First-principles data

Y2MgSe3 (I4/mmm) by DFT (r2SCAN) → elastic shear modulus 46.7 GPa, elastic modulus (E) 116 GPa, Poisson ratio 0.25, density ρ 5.29 g cm⁻³, bulk modulus −V(∂P/∂V) 76.3 GPa, universal elastic anisotropy index 0.77
Sr (001) deposited on ZrN (110) by r2SCAN+rVV10 → interfacial cleavage energy 1.93 J/m², W_adh (upper limit 2 × metal surface energy) 0.84 J/m², Young–Dupré contact angle 0 deg, metal–substrate distance 2.02 Å
PtAgO2 (P2/m), (001) surface, 14.0 Å film by DFT (r2SCAN) → average nearest-neighbour interatomic distance 2.041 Å, distance between the top and bottom atomic planes of the slab 12.34 Å, smallest interatomic separation 1.987 Å
amorphous (Ta2O5)0.587(GeO2)0.27(TiO2)0.143 by r2SCAN+rVV10 (remark: a learned potential made the glass; this method failed its lab check; its conductivities tend to be low) → diffuson thermal conductivity (Allen-Feldman) at 300 K 0.659 W m-1 K-1, α(300 K) 0.303 mm²/s
Al2Sn(BO3)2F2 (I41/amd), F vacancy by r2SCAN with HSE06 band edges → number of unpaired electrons in the +1 charge state 0.00, number of unpaired electrons in the 0 charge state 1, number of unpaired electrons in the -1 charge state 0.00
BiPO4 (P21/m) by hybrid DFT (HSE06) → ε_inf 3.65, refr. index 1.91, double refraction 0.119, R (below Eg) 0.098, electronic polarizability 9.12 Å³ per formula unit
C4H10N2O (P21/c) by r2SCAN+rVV10 → number of electrons in occupied 2p states per N atom 4.1, VBM-referenced center of mass of the occupied N 2p partial DOS -4.81 eV
BaPr2Sc2O7 (P42/mnm), Zr incorporated on the Pr sublattice (Zr_Pr), optimal growth conditions for forming the defect by r2SCAN with HSE06 band edges → midgap formation energy -0.39 eV
BaTe2 (Pnma), positive charge carriers (holes) by HSE06 + spin-orbit coupling → absolute Seebeck coefficient S(T = 300 K) at doping level N = 1e+18 cm⁻³ 556 uV/K, absolute Seebeck coefficient S(T = 300 K) at doping level N = 1e+19 cm⁻³ 359 uV/K, absolute Seebeck coefficient S(T = 300 K) at doping level N = 1e+20 cm⁻³ 176 uV/K, absolute Seebeck coefficient S(T = 300 K) at doping level N = 1e+21 cm⁻³ 40 uV/K
MgNi6Ga (P4/mmm) by r2SCAN+SOC → theoretical bandgap energy 0.00 eV
In3NpCl7 (Cm) by r2SCAN+rVV10 → atomic volume 29.2 Å^3/atom
YZrPSe (R3m) by DFT (r2SCAN) → unscreened Drude plasma energy 2.15 eV, smallest principal value of unscreened ħω_p 1.37 eV, lowest plasmon energy 17.77 eV, absorptance averaged over the solar spectrum in the opaque limit 52 %, luminous transmittance of a 10 nm thick film 50 %, spectral width of the hyperbolic regime 0.00 eV